Crystal  Space group  Case  Method  tin isomer shift referenced to SnO2 or CaSnO3 [mm/s]  tin quadrupole splitting Δ [mm/s]  Electric field gradient V_zz at Sn [×10²¹ V/m²]  Asymmetry parameter of the electric field gradient at Sn
monoclinic F8SnSr2  Cm, No. 8  119Sn Mössbauer parameters  r2SCAN  -0.32  -1.05  12.7  0.10
BaPbSn  P3m1  119Sn Mössbauer spectrum  r2SCAN  2.25  0.64  -7.66  0.00
orthorhombic BaBiSn2  Cmcm, No. 63  119Sn Mössbauer parameters  r²SCAN+rVV10  2.43  -0.58  6.73  0.50
Mg2SnSiN4  I-42m  119Sn Mössbauer spectrum  r2SCAN  0.98  -0.85  10.2  0.00
orthorhombic AlBa2Se5Sn  Cmc2_1, No. 36  119Sn Mössbauer parameters  r²SCAN+rVV10  2.75  0.44  -5.19  0.41
monoclinic In8Sn2Zn  C2/m, No. 12  119Sn Mössbauer parameters  r2SCAN  2.74  -0.50  5.57  0.71
orthorhombic Al3La2Sn  Pmm2, No. 25  119Sn Mössbauer parameters  r2SCAN  1.69  0.44  -5.32  0.01
tetragonal Mn2Ni9Sn  P4/mmm, No. 123  119Sn Mössbauer parameters  r2SCAN  1.37  -0.13  1.54  0.00
rhombohedral Rb3Sc3Se8Sn  R-3m, No. 166  119Sn Mössbauer parameters  r²SCAN+rVV10  1.38  0.14  -1.64  0.00
monoclinic Ag7Sn2Zn2  Cm, No. 8  119Sn Mössbauer parameters  r2SCAN  2.08  -0.66  7.80  0.39
rhombohedral CaInPd4Sn2  R-3m, No. 166  119Sn Mössbauer parameters  r2SCAN  1.75  -0.55  6.65  0.00
orthorhombic Pt5RhSn2  Pbam, No. 55  119Sn Mössbauer parameters  r2SCAN  1.43  -0.13  1.54  0.45